Calculated properties

Q: What does r²SCAN+rVV10 give for Sc4Mg3 (I4/mmm) (remark: the magnetic order is undecided)?
A: The net spin moment is 0.07 μB/atom.

Q: What does r²SCAN give for RhSnSbO6 (Cmmm)?
A: The net spin moment is 0.00 μB/atom.

Q: What does r²SCAN give for Ta6V3Fe3C2 (Imm2)?
A: The net spin moment is 0.00 μB/atom.

Q: What does HSE06 give for SrSn(PO4)2 (C2/c)?
A: The net spin moment is 0.00 μB/atom.

Task: estimate the LDA result for MnFePt4Ga2 (P4/mmm).
Answer: net spin moment 0.90 μB/atom

Q: What does r²SCAN give for MnU2O2Se3 (I4/mmm)?
A: The net spin moment is 1.12 μB/atom.

Task: estimate the HSE06+D3 result for cadmium polonide (F-43m).
Answer: net spin moment 0.00 μB/atom

Q: What does rev-vdW-DF2 give for AuSe4S2Br2 (P-1)?
A: The net spin moment is 0.00 μB/atom.

Q: What does HSE06 give for CaInVF6 (P312) (-0.75% uniaxial strain along [0001])?
A: The net spin moment is 0.22 μB/atom.

Q: What does r²SCAN+U give for Rb2Cu3F8 (C2/m)?
A: The net spin moment is 0.23 μB/atom.

Task: estimate the r²SCAN result for magnetoplumbite-type CA6.
Answer: net spin moment 0.00 μB/atom

Q: What does LDA give for VSnSSe3 (Pm)?
A: The net spin moment is 0.13 μB/atom.

Task: estimate the r²SCAN+U+rVV10 result for NaLi2MnBr6 (P1).
Answer: net spin moment 0.40 μB/atom

Q: What does r²SCAN give for spinel Lu2MgS4?
A: The net spin moment is 0.00 μB/atom.

Task: estimate the r²SCAN result for CuZnS2 (P-4m2).
Answer: net spin moment 0.03 μB/atom

Q: What does r²SCAN give for CeNiRhSi2 (P4/nmm)?
A: The net spin moment is 0.00 μB/atom.